* Zr₂NiAs₂ (P6₃/mmc): r2SCAN meta-GGA formation energy from the elements -1.15 eV/atom
* TaWN2 (P-3m1): AM05 (remark: doubtful: it includes the strain energy of another functional's geometry) formation energy from the elements -0.90 eV/atom